Calculated properties

We ran HSE06 on tetragonal HfMnAg (space group I4mm, no. 107) and found that its mean density of states in a window of roughly ±0.2 eV centred on E_F is 0.413 states/eV per atom, its spin polarization near E_F is -56.30 % and its maximum spin magnetic moment on a single atom is 3.852 Bohr magnetons.
When trigonal Rb₃NpTi₂O₈ (space group P-3m1, no. 164) is calculated with r²SCAN, the unsigned on-site spin magnetic moment (Np, w/ SOC) is 1.65 Bohr magnetons and the net spin moment with SOC is 1.82 μB per formula unit.
When monoclinic Rb₂VI₄Br₂ (space group C2/m, no. 12) is calculated with r²SCAN+U+rVV10, the formation energy relative to the convex hull is 94 meV/atom, the crystal density is 4.52 g/cc and the SOC-corrected formation energy is -1.090 eV per atom.
We ran r²SCAN on La3TaSe3S4 (space group P63) and found that its cell volume per atom is 26.8 A^3/atom.
When monoclinic Pb₄CdS₂Te₃ (space group Cm, no. 8) (pressure: 2 GPa) is calculated with GGA-PBEsol, the cell volume per atom is 27.9 A^3/atom.
We ran r²SCAN shifted to the HSE06 gap on Pb4Zr3TiO12 (space group I4mm) and found that its threshold energy for direct absorption of 1 per micrometer is 3.78 eV, its calculated blueshift of the absorption onset from the bandgap is 0.51 eV, its threshold energy for direct absorption of 10 per micrometer is 4.43 eV, its direct optical absorption coefficient α at λ = 589 nm is 0.00 per μm and its η_max of an ideal 0.5 μm thick solar cell (direct transitions only) is 0.5 %.
When orthorhombic CsNaGeF₆ (space group Pbcm, no. 57) is calculated with r²SCAN, the c-axis hole effective mass is 5.7 m_e.
We ran r²SCAN on orthorhombic SrNiZn₃ (space group Cmcm, no. 63) and found that its unscreened free-carrier plasma energy ħω_p is 3.97 eV, its minimum Drude plasma frequency over polarization directions is 3.33 eV, its lowest bulk plasmon energy is 12.29 eV, its −ε_1/ε_2 at 633 nm is 0.29, its solar absorptance at zero transmittance is 37 % and its T_lum (film thickness 10 nm) is 27 %.